First-principles data

Calculations on Ir3Ni3Cu [Cm] with DFT (r2SCAN) yield a cell volume V (14 atoms) of 173.5 Å³.
With DFT (r2SCAN), we obtain for Ge5Te6 [C2/m] a volume of the conventional unit cell (22 atoms) of 682.0 Å³.
Calculations on Ba2Zn2SnSi [P-6m2] with DFT (r2SCAN) yield a volume of the conventional unit cell (6 atoms) of 176.5 Å³.
Calculations on Fe3VSeS3 [Cc] with r2SCAN+D4 yield a cell volume V (32 atoms) of 491.5 Å³ and a volume per atom of 15.36 Å³.
With BEEF-vdW, we obtain for HgO2 (mercury peroxide) [Pa-3] a cell volume (12 atoms) of 181.1 Å³.
Calculations on Tl3MnBr5 [P63/mcm] with r2SCAN+U+rVV10 yield a unit cell volume of 540.2 Å³ and a number of formula units Z of 2.
With DFT (r2SCAN), we obtain for Mg2CdZnO4 [Cm] a unit cell volume of 206.0 Å³, a number of formula units Z of 2 and a volume per atom of 12.87 Å³.
Calculations on Pt3ZnSi5 [C2/c] with DFT (r2SCAN) yield a unit-cell volume (Z = 4) of 574.2 Å³.
Calculations on Ca2Co3Pt [R-3m] with hybrid DFT (HSE06) yield a cell volume (hexagonal axes) of 329.5 Å³, a number of atoms in the cell of 18 and a volume per atom of 18.31 Å³.
With vdW-DF3-opt2, we obtain for InAsTe [Pnma] a volume of the conventional unit cell (Z = 4) of 359.5 Å³ and a volume per atom of 29.96 Å³.
With DFT (PBEsol), we obtain for Al4B4As5PSb2 [P1] a cell volume of 298.9 Å³ and a number of atoms in the cell of 16.
Calculations on Ru4Pt3 [R-3m] with DFT (r2SCAN) yield a unit cell volume (hexagonal axes) of 301.3 Å³, a number of atoms in the cell of 21 and a volume per atom of 14.35 Å³.
With DFT (LDA), we obtain for CsPbBiBr6 [P312] (remark: doubtful: it relaxed to a cell whose proportions differ from the given one's by over 8%) a cell volume of 350.4 Å³ and a number of atoms in the cell of 9.
With PET-MAD-S 1.6+D3(BJ) (machine-learned potential), we obtain for HgS (mercury sulfide) [C2] a volume of the conventional unit cell (12 atoms) of 287.2 Å³ and a volume per atom of 23.93 Å³.
Calculations on HfS (hafnium monosulfide) [Fm-3m] with DFT (r2SCAN) yield a unit cell volume of 136.5 Å³, a number of atoms in the cell of 8 and a volume per atom of 17.06 Å³.
Calculations on brownmillerite barium indate with r2SCANh yield a unit cell volume of 608.4 Å³ and a number of formula units Z of 4.
With r2SCAN+rVV10, we obtain for Na2Lu8Au9 [I4/mmm] a cell volume (Z = 2) of 831.4 Å³ and a volume per atom of 21.88 Å³.
With DFT (PBEsol), we obtain for MgCaO2 [R-3m] a cell volume V (hexagonal axes) of 137.0 Å³ and a number of atoms in the cell of 12.
With r2SCAN+rVV10, we obtain for PbGa2NpBr8 [P2/m] a volume of the unit cell (12 atoms) of 417.1 Å³.
Calculations on AuI (gold(I) iodide) [F-43m] with DFT (PBEsol) yield a volume of the unit cell of 258.5 Å³ and a number of atoms in the cell of 8.
With PET-OMAD-S (machine-learned potential), we obtain for LaPdGa6 [P4/mmm] a unit cell volume of 149.2 Å³, a number of atoms in the cell of 8 and a volume per atom of 18.66 Å³.
With r2SCAN+rVV10, we obtain for Li3SbSe3 [Pna21] a cell volume (Z = 4) of 619.1 Å³.
With r2SCAN+rVV10, we obtain for Ag2Br3 [C2/m] a volume of the unit cell of 519.4 Å³ and a number of formula units Z of 4.
Calculations on KEuPt2As2 [P-3m1] with DFT (PBEsol) yield a cell volume (6 atoms) of 141.6 Å³.
With r2SCAN+rVV10, we obtain for ordered AgI0.75Br0.25 [I4/mmm] a unit cell volume of 429.8 Å³, a number of atoms in the cell of 16 and a volume per atom of 26.86 Å³.
With DFT (PBEsol), we obtain for ordered In0.5Ga0.5As [R-3m] a unit cell volume (hexagonal axes, 12 atoms) of 247.5 Å³.
With DFT (LDA), we obtain for Ir2PbGe [Pmc21] a volume of the unit cell of 144.6 Å³, a number of atoms in the cell of 8 and a volume per atom of 18.08 Å³.
Calculations on MgAg2MoSe4 [I-4] with DFT (PBEsol) (remark: not the ground state) yield a unit cell volume of 406.4 Å³ and a number of atoms in the cell of 16.
Calculations on Cu3AsTe4 [Pmn21] with DFT (r2SCAN) yield a unit cell volume of 423.2 Å³ and a number of formula units Z of 2.
With DFT (PBEsol), we obtain for Zr3IrGa5 [P-62m] a unit-cell volume of 152.9 Å³ and a number of atoms in the cell of 9.
With DFT (r2SCAN), we obtain for InBAl6N8 [P3m1] a volume of the conventional unit cell (Z = 1) of 167.6 Å³.
With PET-OMat-S (machine-learned potential), we obtain for hcp Ag [P63/mmc] a unit-cell volume (2 atoms) of 35.70 Å³ and a volume per atom of 17.85 Å³.